Within PBE, Ac2O2Se (No. 139) is found to have a unit cell volume of 230.4 Å³ and a number of formula units Z of 2.